DFT results

Within AMSET without the carriers' screening of phonons (r²SCAN's bands fitted to HSE06's, with spin-orbit coupling), TlLaF4 (Pnma) (temperature: 900, bands: hse06, carriers: electrons, doping: 19) is found to have a thermoelectric power from AMSET for 10¹⁹ electrons/cm³ at 900 K of -453 uV/K, a (S²σ)_max (n-type, T = 900 K, AMSET) of 2.5 μW/(cm K²), an AMSET-calculated best-axis power factor (PF) at 900 K, maximized over electron concentration of 6.4 μW/(cm K²), a ratio of the maximum n-type power factor along the best axis to the worst-axis power factor at the same carrier concentration (AMSET, 900 K) of 527.0 and a peak dimensionless figure of merit for electron carriers at 900 K with an assumed phonon thermal conductivity κ_ph of 0.20.